| crystal | symmetry | method | remark | result |
|---|---|---|---|---|
| Ta2Pt2AlIn | P-4m2 | DFT (PBEsol) | - | volume of the conventional unit cell 113.6 Å³; number of formula units Z 1 |
| CeU4O10 | I4/mmm | r²SCAN+U | - | volume of the conventional unit cell (30 atoms) 408.9 Å³ |
| La4Ga9Ge | Amm2 | DFT (r2SCAN) | - | unit cell volume 625.8 Å³; number of atoms in the cell 28 |
| Y2CdZrO6 | P21/c | MACE-MPA-0 (machine-learned potential) | - | cell volume (Z = 2) 284.6 Å³ |
| Zr2NiSi | P-1 | PET-MAD-S 1.6 (machine-learned potential) | - | unit cell volume 139.9 Å³; number of atoms in the cell 8 |
| carbon tetrabromide (CBr4) | Cmc2_1 | r²SCAN+D3(BJ) | - | volume of the unit cell 618.6 Å³; number of atoms in the cell 20; volume per atom 30.93 Å³ |
| Nb2CoNi5 | C222 | DFT (PBEsol) | - | unit cell volume 190.0 Å³; number of formula units Z 2 |
| KPbBi | Imm2 | DFT (r2SCAN) | - | cell volume 437.8 Å³; number of atoms in the cell 12; volume per atom 36.48 Å³ |
| gillespite (BaFeSi4O10) | - | hybrid DFT (HSE06) | - | unit cell volume (Z = 4) 926.7 Å³ |
| Ga2AlAsP2 | C222_1 | PET-MAD-S 1.6 (machine-learned potential) | - | volume of the conventional unit cell 507.1 Å³; number of atoms in the cell 24 |
| CaPbTi2O6 | Pmm2 | N12 | - | volume of the unit cell 129.0 Å³; number of atoms in the cell 10; volume per atom 12.90 Å³ |
| In6P3As2Sb | P-4m2 | DFT (PBEsol) | - | cell volume 332.9 Å³; number of formula units Z 1 |
| ZnTiO3 | Pna21 | rigid-ion Morse (force field) | doubtful | conventional cell volume 199.9 Å³; number of formula units Z 4 |
| ordered PbTe0.25Se0.75 | Pm-3m | DFT (PBEsol) | - | cell volume V 237.4 Å³; number of atoms in the cell 8 |
| Sr3SeTe2 | P-6m2 | PBEsol+D3(BJ) | - | unit cell volume (6 atoms) 196.4 Å³ |
| In2(CN2)3 | C2/m | DFT (r2SCAN) | - | cell volume V 308.7 Å³; number of formula units Z 2 |